DFT results

crystal & symmetry & method & result \\
\hline
LiSc$_4$Se$_5$ & #87 & r²SCAN+rVV10, from the optical spectrum & intraband plasma energy ħω_p 4.02 eV \\
SrOsSi$_3$ & #107 & PBEsol, quasi-harmonic to first order & direction-averaged linear CTE at 300 K from PBEsol 10.9 ×10⁻⁶ K⁻¹; average linear thermal expansion coefficient from 300 to 1000 K calculated with PBEsol 11.8 ×10⁻⁶ K⁻¹; PBEsol Grüneisen parameter γ at 300 K 1.63 \\